Computed values

When PtCrTiO<sub>6</sub> (P4<sub>2</sub>nm, tetragonal) is calculated with r²SCAN, the electrons per atom (filled shells, Pt 5d) is 7.5, the band centre from the Fermi level (filled shells, Pt 5d) is -4.47 eV, the electrons per atom (filled shells, Cr 3d) is 4.0, the band centre from the Fermi level (filled shells, Cr 3d) is -3.26 eV, the electrons per atom (filled shells, Ti 3d) is 1.9 and the band centre from the Fermi level (filled shells, Ti 3d) is -4.48 eV.
We ran r²SCAN on EuCu<sub>5</sub>Al<sub>7</sub> (Imm2, orthorhombic) and found that its electrons per atom (filled shells, Al 3p) is 2.3 and its band centre from the Fermi level (filled shells, Al 3p) is -3.93 eV.
When InGa (Pmmm, orthorhombic) is calculated with r²SCAN, the electrons per atom (filled shells, Ga 4p) is 1.7 and the band centre from the Fermi level (filled shells, Ga 4p) is -3.73 eV.
When BaNiPu<sub>2</sub>N<sub>4</sub> (Cmcm, orthorhombic) is calculated with r²SCAN, the electrons per atom (filled shells, Ba 5p) is 5.9, the band centre from the Fermi level (filled shells, Ba 5p) is -13.03 eV, the electrons per atom (filled shells, Ni 3d) is 8.4, the band centre from the Fermi level (filled shells, Ni 3d) is -2.43 eV, the electrons per atom (filled shells, Pu 6d) is 1.8 and the band centre from the Fermi level (filled shells, Pu 6d) is -3.31 eV.
We ran r²SCAN on MgPtTe (F-43m, cubic) and found that its electrons per atom (filled shells, Pt 5d) is 9.3, its band centre from the Fermi level (filled shells, Pt 5d) is -4.06 eV, its electrons per atom (filled shells, Te 5s) is 1.8, its band centre from the Fermi level (filled shells, Te 5s) is -13.14 eV, its electrons per atom (filled shells, Te 5p) is 4.6 and its band centre from the Fermi level (filled shells, Te 5p) is -5.03 eV.
We ran r²SCAN+rVV10 on Ba<sub>2</sub>(CN<sub>2</sub>)ICl (Cm, monoclinic) and found that its electrons per atom (filled shells, I 5p) is 5.7, its band centre from the valence band top (filled shells, I 5p) is -1.31 eV, its electrons per atom (filled shells, Cl 3p) is 5.8 and its band centre from the valence band top (filled shells, Cl 3p) is -1.86 eV.
We ran r²SCAN on Sr<sub>2</sub>Pd<sub>3</sub>Zn<sub>4</sub>Ga (P-4m2, tetragonal) and found that its electrons per atom (filled shells, Ga 4p) is 3.0 and its band centre from the Fermi level (filled shells, Ga 4p) is -2.49 eV.
We ran r²SCAN on Gd<sub>2</sub>Cu<sub>2</sub>O<sub>2</sub>TeS (P4mm, tetragonal) and found that its electrons per atom (filled shells, O 2p) is 4.8, its band centre from the valence band top (filled shells, O 2p) is -4.31 eV, its electrons per atom (filled shells, Te 5s) is 1.7, its band centre from the valence band top (filled shells, Te 5s) is -11.65 eV, its electrons per atom (filled shells, Te 5p) is 4.8 and its band centre from the valence band top (filled shells, Te 5p) is -3.06 eV.
When NH<sub>2</sub>TeF<sub>5</sub> (P2<sub>1</sub>, monoclinic) is calculated with r²SCAN+rVV10, the electrons per atom (filled shells, Te 5p) is 1.1, the band centre from the valence band top (filled shells, Te 5p) is -6.31 eV, the electrons per atom (filled shells, F 2p) is 5.5 and the band centre from the valence band top (filled shells, F 2p) is -3.70 eV.
We ran r²SCAN+rVV10 on Mg(XeF<sub>2</sub>)<sub>2</sub>(AsF<sub>6</sub>)<sub>2</sub> (Pbam, orthorhombic) and found that its electrons per atom (filled shells, F 2p) is 5.6 and its band centre from the valence band top (filled shells, F 2p) is -2.85 eV.
We ran r²SCAN on NbO2 (P21/c) and found that its electrons per atom (filled shells, Nb 4d) is 2.8, its band centre from the Fermi level (filled shells, Nb 4d) is -5.38 eV, its electrons per atom (filled shells, O 2p) is 4.9 and its band centre from the Fermi level (filled shells, O 2p) is -6.19 eV.
We ran r²SCAN on Li<sub>14</sub>Mn<sub>2</sub>Se<sub>9</sub> (P-3, trigonal) and found that its electrons per atom (filled shells, Mn 3d) is 5.4, its band centre from the valence band top (filled shells, Mn 3d) is -2.36 eV, its electrons per atom (filled shells, Se 4p) is 5.3 and its band centre from the valence band top (filled shells, Se 4p) is -1.91 eV.
We ran r²SCAN on Ba<sub>2</sub>Pd<sub>3</sub>Ga<sub>4</sub>Ge (P-4m2, tetragonal) and found that its electrons per atom (filled shells, Ga 4p) is 2.2, its band centre from the Fermi level (filled shells, Ga 4p) is -2.82 eV, its electrons per atom (filled shells, Ge 4s) is 1.4, its band centre from the Fermi level (filled shells, Ge 4s) is -8.29 eV, its electrons per atom (filled shells, Ge 4p) is 2.9 and its band centre from the Fermi level (filled shells, Ge 4p) is -3.26 eV.
When PbPd<sub>2</sub>O<sub>4</sub> (I4<sub>1</sub>/a, tetragonal) is calculated with r²SCAN, the electrons per atom (filled shells, Pb 6s) is 1.4, the band centre from the Fermi level (filled shells, Pb 6s) is -7.14 eV, the electrons per atom (filled shells, Pb 6p) is 0.9, the band centre from the Fermi level (filled shells, Pb 6p) is -4.85 eV, the electrons per atom (filled shells, Pd 4d) is 8.4 and the band centre from the Fermi level (filled shells, Pd 4d) is -3.06 eV.
When GdPdTl (P-62m) is calculated with r²SCAN, the electrons per atom (filled shells, Gd 5d) is 2.0, the band centre from the Fermi level (filled shells, Gd 5d) is -2.40 eV, the electrons per atom (filled shells, Gd 4f) is 7.1, the band centre from the Fermi level (filled shells, Gd 4f) is -5.68 eV, the electrons per atom (filled shells, Pd 4d) is 9.3 and the band centre from the Fermi level (filled shells, Pd 4d) is -3.24 eV.
When La3Zn4In7 (C2/m) is calculated with r²SCAN, the electrons per atom (filled shells, In 5s) is 1.2, the band centre from the Fermi level (filled shells, In 5s) is -5.71 eV, the electrons per atom (filled shells, In 5p) is 2.4 and the band centre from the Fermi level (filled shells, In 5p) is -2.78 eV.